Simulation summary

CaCo2Ge2 in I4/mmm by r²SCAN -> convex hull distance ΔE_hull 0.0 meV/atom, cohesive energy 4.26 eV per atom, density of states at the Fermi level 0.35 per eV per atom, Sommerfeld constant without mass enhancement 4.10 mJ/(mol K²), density 6.29 g/cm³
Zr2Ru3NiGe3 in Amm2, orthorhombic by PBEsol+DMFT -> electronic specific heat coefficient Cel/T 14.022 mJ/(mol K²)
CuCrHfS4 in Imma, orthorhombic by r²SCAN -> heat capacity at constant volume (50 K) 35.7 J/(mol K), heat capacity at constant volume (100 K) 85.4 J/(mol K), heat capacity at constant volume (200 K) 138.6 J/(mol K), heat capacity at constant volume (298 K) 156.8 J/(mol K), heat capacity at constant volume (600 K) 170.1 J/(mol K), heat capacity at constant volume (1000 K) 172.9 J/(mol K)
Y2O2(SO4) in C2/c by r²SCAN -> S_vib(50 K) 9.0 J/(mol K), S_vib(100 K) 37.8 J/(mol K), S_vib(200 K) 103.5 J/(mol K), S_vib(298 K) 159.3 J/(mol K), S_vib(600 K) 284.4 J/(mol K), S_vib(1000 K) 390.6 J/(mol K)
Zr6Cr3Ir2Au in Cmmm, orthorhombic by PBEsol+DMFT -> electronic specific heat coefficient Cel/T 49.38 mJ/(mol K²)
BaSm2S4 in Pnma, orthorhombic by r2SCAN+rVV10 -> S_vib(50 K) 28.0 J/(mol K), S_vib(100 K) 83.3 J/(mol K), S_vib(200 K) 175.7 J/(mol K), S_vib(298 K) 238.7 J/(mol K), S_vib(600 K) 357.0 J/(mol K), S_vib(1000 K) 445.2 J/(mol K)
WV2MoSe8 in Cm, monoclinic by PBEsol+DMFT -> electronic specific heat coefficient Cel/T 18.19 mJ/(mol K²)
MgZr2Sn in P4/mmm, tetragonal by r²SCAN -> convex hull distance ΔE_hull 88 meV/atom, cohesive energy 4.43 eV per atom, density of states at the Fermi level 0.81 per eV per atom, Sommerfeld constant without mass enhancement 7.60 mJ/(mol K²), density 6.21 g/cm³, ΔHf (incl. SOC) -0.339 eV per atom
SrMo2SiGeC in P4mm by PBEsol+DMFT -> electronic specific heat coefficient Cel/T 8.736 mJ/(mol K²)
MgAg2Zn9 in P6/mmm, hexagonal by r²SCAN -> convex hull distance ΔE_hull 83 meV/atom, cohesive energy 1.71 eV per atom, density of states at the Fermi level 0.22 per eV per atom, Sommerfeld constant without mass enhancement 6.2 mJ/(mol K²), density 7.37 g/cm³
In2Se3 (diindium triselenide) in I4_1md, tetragonal by r2SCAN+rVV10 -> heat capacity at constant volume (50 K) 54.0 J/(mol K), heat capacity at constant volume (100 K) 90.0 J/(mol K), heat capacity at constant volume (200 K) 113.5 J/(mol K), heat capacity at constant volume (298 K) 119.5 J/(mol K), heat capacity at constant volume (600 K) 123.5 J/(mol K), heat capacity at constant volume (1000 K) 124.0 J/(mol K) [measured: In2Se3 (α): heat capacity 125.5 J/(mol K) (298.15 K)]
Sc13Ag2 in P-1, triclinic by r²SCAN -> convex hull distance ΔE_hull 69 meV/atom, cohesive energy 3.88 eV per atom, density of states at the Fermi level 1.10 per eV per atom, Sommerfeld constant without mass enhancement 38.7 mJ/(mol K²), density 3.75 g/cm³
ScFeZn4 in F-43m, cubic by r²SCAN -> convex hull distance ΔE_hull 102 meV/atom, cohesive energy 2.59 eV per atom, density of states at the Fermi level 0.42 per eV per atom, Sommerfeld constant without mass enhancement 5.94 mJ/(mol K²), density 6.80 g/cm³
Zr2S3 in P2_1/m, monoclinic by r²SCAN -> convex hull distance ΔE_hull 53 meV/atom, cohesive energy 5.86 eV per atom, density of states at the Fermi level 0.19 per eV per atom, Sommerfeld constant without mass enhancement 2.25 mJ/(mol K²), density 4.35 g/cm³ [measured: Zr2S3 (phase not stated): density 4.29 g/cm³]
Ba2In7Ga in P-4m2 by r²SCAN -> convex hull distance ΔE_hull 16 meV/atom, cohesive energy 2.87 eV per atom, density of states at the Fermi level 0.28 per eV per atom, Sommerfeld constant without mass enhancement 6.6 mJ/(mol K²), density 6.47 g/cm³
Ti4GeSi3 in P2_1/m, monoclinic by r²SCAN -> heat capacity at constant volume (50 K) 16.8 J/(mol K), heat capacity at constant volume (100 K) 72.0 J/(mol K), heat capacity at constant volume (200 K) 144.0 J/(mol K), heat capacity at constant volume (298 K) 171.2 J/(mol K), heat capacity at constant volume (600 K) 192.0 J/(mol K), heat capacity at constant volume (1000 K) 196.8 J/(mol K)
BiIrO4 in P2_1/c, monoclinic by r2SCAN+DMFT at 600 K -> spectral weight on magnetic ions normalised to the total at the poorer edge of the DMFT energy gap, assigned 0 if there is no gap or a broad band sets it 0.00 %, electronic heat capacity coefficient by DMFT 13.32 mJ/(mol K²)
KCu2MnCl6 in C2/c, monoclinic by r2SCAN+U+rVV10 -> convex hull distance ΔE_hull 95 meV/atom, density of states at the Fermi level 0.68 per eV per atom, Sommerfeld constant without mass enhancement 16.1 mJ/(mol K²), density 2.90 g/cm³
rock-salt ThN in Fm-3m by r²SCAN -> directionally averaged linear coefficient of thermal expansion (CTE) at 300 K 6.511 ppm/K, heat-capacity-weighted average of the mode Grüneisen parameters at 300 K 1.676, constant-pressure heat capacity (Cp) at 300 K 45.78 J/(mol K), entropy S at T = 298.15 K 58.86 J/(mol K) [measured: linear thermal expansion coefficient 7.38 10⁻⁶/K (cubic, 291 to 1050 K), heat capacity 45.2 J/(mol K) (298 K), standard entropy 56.1 J/(mol K) (298.15 K)]
AuRhSnS3 in Cmcm, orthorhombic by r²SCAN -> convex hull distance ΔE_hull 88 meV/atom, cohesive energy 3.91 eV per atom, density of states at the Fermi level 0.29 per eV per atom, Sommerfeld constant without mass enhancement 4.02 mJ/(mol K²), density 6.98 g/cm³, ΔHf (incl. SOC) -0.411 eV per atom
Sc4ZrFe5 in P4/mmm, tetragonal, at 4 GPa by PBEsol+DMFT -> electronic specific heat coefficient Cel/T 84.24 mJ/(mol K²)
SrCaPd4Sn2 in P-6m2, hexagonal by r²SCAN -> convex hull distance ΔE_hull 20 meV/atom, cohesive energy 4.09 eV per atom, density of states at the Fermi level 0.50 per eV per atom, Sommerfeld constant without mass enhancement 9.52 mJ/(mol K²), density 7.36 g/cm³, ΔHf (incl. SOC) -0.732 eV per atom
MoPdCoNiGe2 in P4mm, tetragonal, 2 + 2 superlattice by PBEsol+DMFT -> electronic specific heat coefficient Cel/T 13.932 mJ/(mol K²)
Co2Al3 in R-3m by PBEsol+DMFT -> electronic specific heat coefficient Cel/T 17.980 mJ/(mol K²)